Task: estimate the r²SCAN result for CsInW2O8 (P-3m1).
Answer: total magnetic moment 0.00 μB/formula unit

Task: estimate the HSE06 result for CoIr3Ni (Cm) (remark: another spin order may be lower).
Answer: magnetic moment 3.69 μB/formula unit

Task: estimate the LDA result for Al5Pd4Mn (P4/mmm, No. 123) (remark: other calculations of this phase find no net moment).
Answer: net moment per formula unit 1.16 μB

Q: What does TPSS give for Ni3Co3Mn2 (P-4m2, No. 115) (remark: another spin order may be lower)?
A: The total magnetic moment is 10.90 μB/formula unit.

Task: estimate the r²SCAN+U result for Ag2Mn3P4O14 (P-1, No. 2).
Answer: net moment 0.00 μB/formula unit

Task: estimate the r²SCAN+rVV10 result for ZrN2O5 (C2/m, No. 12).
Answer: net magnetisation 0.00 μB per formula unit

Q: What does r²SCAN give for strontia (Pm-3m, No. 221)?
A: The total spin moment per formula unit is 0.00 μB.

Q: What does r²SCAN give for Al3Mn4Si5 (C2, No. 5)?
A: The total magnetic moment per formula unit is 0.00 μB.

Q: What does optB86b-vdW give for Li2ReCl6 (R-3, No. 148) (remark: not the ground state)?
A: The net moment per formula unit is 3.00 μB.

Task: estimate the r²SCAN+rVV10 result for VSe5 (Cmcm, No. 63) (remark: other calculations of this phase find no net moment).
Answer: magnetic moment per formula unit 1.00 μB

Task: estimate the r²SCAN result for Al4Pa (P4/mmm, No. 123).
Answer: net magnetisation 0.00 μB per formula unit

Task: estimate the PBEsol result for ZrGeTe (P4/nmm).
Answer: magnetic moment 0.00 μB per formula unit

Q: What does r²SCAN give for WTa2CAs (Cmcm, No. 63)?
A: The magnetic moment is 0.00 μB per formula unit.

Q: What does TM give for PbPd2Mn (Fm-3m, No. 225)?
A: The net moment is 4.23 μB/formula unit.

Q: What does r²SCAN+rVV10 give for Tl2Np2TiS6 (C2/m)?
A: The net magnetic moment is 8.00 μB per formula unit.

Task: estimate the r²SCAN result for Mn4Ir2O9 (P-3c1, No. 165) (remark: another spin order may be lower).
Answer: total magnetic moment 16.00 μB/formula unit

Q: What does r²SCAN+SOC give for CoAu2In2 (P3m1) (remark: another spin order may be lower)?
A: The net moment per formula unit is 1.49 μB.

Task: estimate the r²SCAN+rVV10 result for Cs2TlAs4P3 (Cc).
Answer: magnetic moment per formula unit 0.00 μB

Q: What does r²SCAN give for antiperovskite La3InO (Pm-3m)?
A: The net moment is 0.00 μB/formula unit.

Q: What does vdW-DF-C09 give for Co2Fe2N (P4/mmm, No. 123)?
A: The magnetic moment is 7.76 μB/formula unit.

Task: estimate the r²SCAN+U result for Mn11ZnO16 (C222, No. 21).
Answer: net moment per formula unit 5.00 μB

Task: estimate the r²SCAN result for InV2C (R-3m, No. 166).
Answer: total magnetization per formula unit 0.00 Bohr magnetons

Task: estimate the rVV10 result for spinel copper(II) gallate (remark: another spin order may be lower).
Answer: total magnetization per formula unit 0.99 Bohr magnetons

Q: What does r²SCAN+D3(BJ)-ATM give for Au9Nb2Ti (P-3m1, No. 164) (remark: another spin order may be lower)?
A: The magnetic moment per formula unit is 7.52 μB.